Calculated properties

[PET-MAD-S 1.6 (machine-learned potential)] Ba3La (P4/mmm): shear modulus (Hill average) = 6.01 GPa, Young's modulus (Hill average) = 15.12 GPa, elastic constant C11 = 13.00 GPa, elastic constant C12 = 7.00 GPa, elastic constant C13 = 10.18 GPa, elastic constant C33 = 16.75 GPa
[PET-MAD-S 1.6 (machine-learned potential)] KMgIrCl6 (P312): shear modulus (Hill average) = 10.98 GPa, Young's modulus (Hill average) = 28.09 GPa, elastic constant C11 = 48.16 GPa, elastic constant C12 = 18.58 GPa, elastic constant C13 = 12.66 GPa, elastic constant C33 = 22.83 GPa
[MACE-MPA-0 (machine-learned potential)] Ca3LaSe4 (Cmmm): shear modulus (Hill average) = 31.39 GPa, Young's modulus (Hill average) = 77.84 GPa, Poisson's ratio (Hill average) = 0.240, longitudinal speed of sound in a polycrystal = 4.544 km/s, transverse speed of sound in a polycrystal = 2.658 km/s, elastic Debye temperature = 293.0 K
[r2SCAN] LaGeBi2 (P4/mmm): shear modulus (Hill average) = 21.45 GPa, Young's modulus (Hill average) = 57.41 GPa, elastic constant C11 = 83.13 GPa, elastic constant C12 = 51.28 GPa, elastic constant C13 = 49.00 GPa, elastic constant C33 = 70.12 GPa